Crystal, Symmetry, Theory, Remark, Result
ZnHg2S2Se, C2, r2SCAN, doubtful: it relaxed to a cell whose proportions differ from the given one's by over 8%, formation energy -0.41 eV atom⁻¹
CuZn4, Cm, r2SCAN, -, "abs. cross section per particle volume (small sphere in water, 400–700 nm) 13 μm²/μm³; abs. cross section per particle volume (small sphere in water, 700–1350 nm) 3.2 μm²/μm³"
CuNiSbSe3, P2_12_12_1, r2SCAN, -, formation energy -0.28 eV atom⁻¹
InSb(110) deposited on ZnSnP2(110), -, r2SCAN+rVV10 with HSE06 band edges, -, hole barrier from the film into the substrate 0.42 eV; electron barrier from the substrate into the film -1.21 eV
CdPd5As, P4/mmm, r2SCAN, -, formation energy -0.42 eV atom⁻¹
ZrSn2S3Se3, P3m1, rVV10, -, min. optical phonon freq. at Γ (imag. as negative) 20.08 1/cm
Ru2Al3, P-3m1, optB88-vdW, -, min. optical phonon freq. at Γ (imag. as negative) 143.0 1/cm
"amorphous Zr-Hf-O-N (cation ratio Zr:Hf = 73:27, N/(N+O) = 0.49)", -, r2SCAN+rVV10, a learned potential made the glass; this method failed its lab check; its conductivities tend to be low, AF thermal conductivity at 100 K 0.451 W/(m K); AF thermal conductivity at 150 K 0.628 W/(m K); AF thermal conductivity at 200 K 0.756 W/(m K); AF thermal conductivity at 250 K 0.847 W/(m K); AF thermal conductivity at 400 K 0.991 W/(m K); AF thermal conductivity at 500 K 1.03 W/(m K)